Calculated properties

## Pm-3m Ni3Ge(100) on F-43m GaP(100)
r2SCAN+rVV10 results
minimum atom–atom distance between film and substrate: 2.14 Å
interfacial dipole: -0.97 eV

## DyPd2Si2 (I4/mmm)
r2SCAN results
superconducting transition temperature for μ* = 0.10 without 4f moments: 0.59 K
superconducting transition temperature for μ* = 0.16 without 4f moments: 0.00 K

## CdHg₂Te₃ (Cc)
HSE06 results
calculated direct gap E_g^dir: 0.48 eV
calculated energy gap including spin-orbit interaction: 0.17 eV
calculated minimum direct band gap with spin-orbit coupling: 0.17 eV

## Al₇Mg₆ (R3̄m)
r2SCAN results
unscreened plasma frequency: 6.5 eV
square root of the mean-square Fermi velocity: 0.94 ×10⁶ m/s
total density of states at E_F (spin up + spin down): 0.36 per eV per atom
electron-phonon coupling parameter λ_ep: 0.39
electron–phonon transport coupling constant λ_tr: 0.37
median phonon energy weighted by α_tr²F(ω)/ω: 23 meV

## molybdenite (MoS₂) (P6₃/mmc), N-F pair (N_S–F_S)
HSE06 results
E_b (positive means attraction) for E_F at the VBM: 0.75 eV
E_b (positive means attraction) for E_F at midgap: 0.87 eV
E_b (positive means attraction) for E_F at the CBM: 0.40 eV
E_b (positive means attraction) for neutral pair from neutral constituents: 1.31 eV

## IrF4 (Fdd2)
r2SCAN results
calculated direct gap E_g^dir: 0.44 eV

## PbAg₂P₂O₇ (P1̄)
r2SCAN results
formation energy per atom: -1.75 eV atom⁻¹

## Ta₂Ti (P6₃/mmc)
r2SCAN results
volume per atom: 18.6 Å^3/atom

## LaNiO₄ (P1̄)
r2SCAN results
compression modulus: 105 GPa

## L10 RhTi
r2SCAN results
elastic shear modulus: 52 GPa

## C₁₀H₂₄N₂NiO₆ (C2)
r2SCAN+rVV10 results
EFG V_zz (N): -6.88 ×10²¹ V/m²
η of the EFG at N: 0.38
abs(C_Q) for N: 3.40 MHz
highest nuclear quadrupole resonance frequency of nitrogen: 2.87 MHz
EFG V_zz (Ni): -4.78 ×10²¹ V/m²
η of the EFG at Ni: 0.02

## ZrHf₂GeO₈ (C222)
PBEsol results
static dielectric constant ε_0: 14.0

## GaHg₂CuS₄ (I4̄), conduction electrons
r2SCAN with spin–orbit coupling results
remark: The undoped crystal's own electrons and holes change the coefficient by 10 μV/K or more up to 10¹⁸ per cm³ at 600 K and up to 10¹⁹ at 900 K, and the second set's often at heavier doping and lower temperature too. Those values hang on the gap, and on giving electrons and holes the same relaxation time. r2SCAN usually makes a gap too narrow. HSE06 gives these bands a gap of 0.97 eV
absolute Seebeck coefficient S(T = 300 K) at doping level N = 1e+18 cm⁻³: -139 uV/K
absolute Seebeck coefficient S(T = 300 K) at doping level N = 1e+19 cm⁻³: -54 uV/K

## C₈H₇BrO₂ (P1̄), at a pressure of 4 GPa
r2SCAN+D3(BJ) results
lowest zone-center optical phonon frequency (negative if imaginary): 63.92 1/cm

## CrFrBr₃ (C2/m)
r2SCAN+U+rVV10 results
mean net atomic charge of Fr from Bader analysis: 0.87 e
mean net atomic charge of Cr from Bader analysis: 1.27 e
mean net atomic charge of Br from Bader analysis: -0.71 e

## Sr₅SeS₄ (C2/m), S monovacancy (V_S), on the 4i (0.4, 0, 0.1) site
r2SCAN+rVV10 with HSE06 band edges results
remark: further charges may be stable
zero-phonon transition energy for electron capture by the q = +2 defect: 1.81 eV
lattice relaxation energy for electron capture by the +2 charge state: 0.50 eV
mean phonon energy ħω for electron capture at q = +2: 22 meV
lower bound on the Huang–Rhys factor S for electron capture in charge state +2: 22.7
classical electron capture barrier for charge state +2: 0.86 eV
PL band maximum ħω_max for radiative capture of a CBM electron in charge state +2: 1.31 eV